DFT results

Calculations on Rb₂Sc₂NpTe₆ (C2/m, no. 12) with r2SCAN+rVV10 yield a mean electron effective mass of 3.80 m_e.
With r2SCAN+rVV10, we obtain for AuSbS2 (R-3m) a mean electron effective mass of 0.28 m_e.
With rVV10, we obtain for C₃H₉ClSi (P2₁/m, no. 11) (+3.6% [001]/[010] shear strain) a mean electron effective mass of 0.53 m_e.
With r2SCAN+rVV10, we obtain for C₂H₆Br₂SSe (P2₁/c, no. 14) a mean electron effective mass of 2.10 m_e.
Calculations on SnPbHgO₂Cl₂ (Cm, no. 8) with PBEsol yield a mean electron effective mass of 0.52 m_e.
Calculations on Hg2MoWO8 (C2) with optB86b-vdW+U yield a mean electron effective mass of 0.77 m_e.
With LDA, we obtain for sodium tetraiodoaluminate (I-4, no. 82) a mean electron effective mass of 0.43 m_e.
With r2SCAN+rVV10, we obtain for CsKO (R3m, no. 160) a mean electron effective mass of 0.39 m_e.